Simulation summary

Calculations on orthorhombic LiGaSeS (I2₁2₁2₁, #24) with CHGNet 0.3.0 (machine-learned potential) yield a lowest zone-centre optic mode frequency (negative when imaginary) of 42.80 cm-1.
Calculations on monoclinic NaBaPdF₆ (C2, #5) with r2SCAN shifted to the HSE06 gap yield a refractive index extrapolated to infinite wavelength of 1.54, an electronic dielectric constant of 2.38, an index of refraction at 589 nm of 1.57, a long-wavelength birefringence of 0.029, a 589 nm birefringence of 0.028 and an Abbe's number of 25.
Calculations on a vanadium atom occupying an Al lattice site in tetragonal AgAlSiSe₄ (I4̄, #82) with DD-RSH-CAM yield a (-/0) level relative to the valence band maximum of 1.55 eV and a (-/0) level's depth below the conduction band minimum of 1.90 eV.
Calculations on orthorhombic FrAuPuSe₃ (Cmcm, #63) with r2SCAN+rVV10 yield a francium electric field gradient (Vzz) of 15.8 ×10²¹ V/m² and an EFG asymmetry (Fr) of 0.51.